Calculated properties

Calculations on Ni2CuSi (Fm-3m, #225) with r2SCAN meta-GGA (remark: metallic, and in good metals electrons carry most of the heat) yield a B/G of 5.59, a longitudinal sound velocity of 5.78 km s⁻¹, a transverse sound velocity of 2.20 km s⁻¹, an average acoustic velocity of 2.49 km s⁻¹, a Debye temperature T_D of 336 K and a minimum lattice thermal conductivity of 1.2 W/(m K).

With r2SCAN meta-GGA, we obtain for Ti6RuSi2 (P-62m, #189) (remark: metallic, and in good metals electrons carry most of the heat) a B/G of 2.00, a longitudinal sound velocity of 6.79 km s⁻¹, a transverse sound velocity of 3.72 km s⁻¹, an average acoustic velocity of 4.15 km s⁻¹, a Debye temperature T_D of 494 K and a minimum lattice thermal conductivity of 1.3 W/(m K).

Calculations on Fe2Co3Ge (P-3m1, #164) with r2SCAN meta-GGA (remark: metallic, and in good metals electrons carry most of the heat) yield a B/G of 1.90, a longitudinal sound velocity of 6.37 km s⁻¹, a transverse sound velocity of 3.54 km s⁻¹, an average acoustic velocity of 3.95 km s⁻¹, a Debye temperature T_D of 519 K and a minimum lattice thermal conductivity of 1.5 W/(m K).

With r2SCAN meta-GGA, we obtain for La2Mg3Zn3Ge3 (P-62m, #189) (remark: metallic, and in good metals electrons carry most of the heat) a B/G of 1.20, a longitudinal sound velocity of 5.22 km s⁻¹, a transverse sound velocity of 3.28 km s⁻¹, an average acoustic velocity of 3.61 km s⁻¹, a Debye temperature T_D of 391 K and a minimum lattice thermal conductivity of 0.87 W/(m K).

Calculations on Ti3PdPt2Zn2Al (Amm2, #38) with r2SCAN meta-GGA (remark: metallic, and in good metals electrons carry most of the heat) yield a B/G of 2.12, a longitudinal sound velocity of 5.26 km s⁻¹, a transverse sound velocity of 2.83 km s⁻¹, an average acoustic velocity of 3.16 km s⁻¹, a Debye temperature T_D of 381 K and a minimum lattice thermal conductivity of 1.0 W/(m K).

With r2SCAN meta-GGA, we obtain for Sc4As2PSe (P2/m, #10) (remark: metallic, and in good metals electrons carry most of the heat) a B/G of 1.44, a longitudinal sound velocity of 6.31 km s⁻¹, a transverse sound velocity of 3.79 km s⁻¹, an average acoustic velocity of 4.19 km s⁻¹, a Debye temperature T_D of 459 K and a minimum lattice thermal conductivity of 1.0 W/(m K).

Calculations on Sr2LaMg9 (R-3m) with r2SCAN meta-GGA (remark: metallic, and in good metals electrons carry most of the heat) yield a B/G of 1.82, a longitudinal sound velocity of 4.69 km s⁻¹, a transverse sound velocity of 2.64 km s⁻¹, an average acoustic velocity of 2.94 km s⁻¹, a Debye temperature T_D of 285 K and a minimum lattice thermal conductivity of 0.59 W/(m K).

Calculations on Fe15GaAl4 (P4/mmm, #123) with r2SCAN meta-GGA (remark: metallic, and in good metals electrons carry most of the heat) yield a B/G of 3.62, a longitudinal sound velocity of 5.79 km s⁻¹, a transverse sound velocity of 2.60 km s⁻¹, an average acoustic velocity of 2.93 km s⁻¹, a Debye temperature T_D of 381 K and a minimum lattice thermal conductivity of 1.2 W/(m K).

With r2SCAN meta-GGA, we obtain for Sc5In6 (Immm) (remark: metallic, and in good metals electrons carry most of the heat) a B/G of 2.44, a longitudinal sound velocity of 4.07 km s⁻¹, a transverse sound velocity of 2.09 km s⁻¹, an average acoustic velocity of 2.34 km s⁻¹, a Debye temperature T_D of 244 K and a minimum lattice thermal conductivity of 0.56 W/(m K).

With r2SCAN+rVV10, we obtain for AlTa2Te4 (P2_1/c, #14) (remark: metallic, and in good metals electrons carry most of the heat) a B/G of 1.51, a longitudinal sound velocity of 3.08 km s⁻¹, a transverse sound velocity of 1.83 km s⁻¹, an average acoustic velocity of 2.02 km s⁻¹, a Debye temperature T_D of 202 K and a minimum lattice thermal conductivity of 0.42 W/(m K).

Calculations on Ca2MgIn (Fm-3m, #225) with r2SCAN meta-GGA (remark: metallic, and in good metals electrons carry most of the heat) yield a B/G of 1.51, a longitudinal sound velocity of 4.45 km s⁻¹, a transverse sound velocity of 2.64 km s⁻¹, an average acoustic velocity of 2.92 km s⁻¹, a Debye temperature T_D of 283 K and a minimum lattice thermal conductivity of 0.57 W/(m K).

With r2SCAN meta-GGA, we obtain for YScZnIn (F-43m, #216) (remark: metallic, and in good metals electrons carry most of the heat) a B/G of 1.89, a longitudinal sound velocity of 4.56 km s⁻¹, a transverse sound velocity of 2.54 km s⁻¹, an average acoustic velocity of 2.83 km s⁻¹, a Debye temperature T_D of 298 K and a minimum lattice thermal conductivity of 0.67 W/(m K).